First-principles data

TaAu₅ [P4/mmm, tetragonal] by r²SCAN+SOC → cell volume (Z = 1) 104.0 Å³, volume per atom 17.33 Å³
Zr₂₄Au₁₀C₁₂PS [P2₁/m, monoclinic] by r2SCAN meta-GGA → cell volume 1612 Å³, number of atoms in the cell 96, volume per atom 16.79 Å³
BaCaSb [P4/nmm, tetragonal] by r2SCAN meta-GGA → cell volume (6 atoms) 223.5 Å³
Li₅SiN₃ [C2, monoclinic] by DFT (PBE) → cell volume 329.4 Å³, number of atoms in the cell 36
Pd2ZrGa [Fm-3m] by r2SCAN meta-GGA → cell volume (Z = 4) 263.5 Å³
LiMg₆NiO₈ [P4/mmm, tetragonal] by r2SCAN meta-GGA → cell volume (16 atoms) 144.8 Å³, volume per atom 9.050 Å³
V₇Co [I4/mmm, tetragonal] by r2SCAN meta-GGA → cell volume (16 atoms) 204.3 Å³, volume per atom 12.77 Å³
A15 Cr₃Rh by HISS → cell volume 95.22 Å³, number of atoms in the cell 8, volume per atom 11.90 Å³
TaNbAs₂O₁₀ [P4mm, tetragonal] by DFT-LDA → cell volume (14 atoms) 174.7 Å³
Co₂Pd₃Zn₄ [P4/nmm, tetragonal] by r2SCAN meta-GGA → cell volume 238.9 Å³, number of atoms in the cell 18
CoPt₃ [P4/nmm, tetragonal] by DFT (PBEsol) → cell volume 111.7 Å³, number of atoms in the cell 8
Sr₆MgPdHg₂ [Immm, orthorhombic] by r2SCAN meta-GGA → cell volume (40 atoms) 1446 Å³
La2FeAlO6 [R-3] by r²SCAN+U → cell volume (hexagonal axes, 30 atoms) 347.1 Å³
Ag₃AuC₄N₄S₄ [P1, triclinic] by DFT (PBEsol) → cell volume 284.5 Å³, number of formula units Z 1
Cs₃ScBr₆ [R-3c, rhombohedral] by r²SCAN+rVV10 → cell volume (hexagonal axes, 60 atoms) 2477 Å³
B₂CN₂ [Cm, monoclinic] by r²SCAN+rVV10 → cell volume 178.2 Å³, number of atoms in the cell 20
Nb₁₇O₄₇ [P2/m, monoclinic] by DFT (PBEsol) → cell volume 921.5 Å³, number of atoms in the cell 64
Sc₂Mn₄Si₃C₃ [C2/c, monoclinic] by r2SCAN meta-GGA → cell volume (48 atoms) 563.5 Å³
MgPbF₆ [R-3, rhombohedral] by r²SCAN+SOC → cell volume (hexagonal axes) 329.0 Å³, number of atoms in the cell 24
LiZnN [P-43m, cubic] by PET-OMat-S (machine-learned potential) → cell volume 124.2 Å³, number of atoms in the cell 12
Cs₂CoO₃ [Cmcm, orthorhombic] by r²SCAN+U → cell volume (24 atoms) 537.4 Å³, volume per atom 22.39 Å³
rock-salt SrO [Fm-3m] by r2SCAN meta-GGA → cell volume 138.1 Å³, number of formula units Z 4
MgTiPd₂ [Immm, orthorhombic] by HSE06 hybrid DFT → cell volume (Z = 2) 125.0 Å³, volume per atom 15.63 Å³
Cs₂AgRuCl₆ [Fm-3m, cubic] by r²SCAN+rVV10 → cell volume 1044 Å³, number of atoms in the cell 40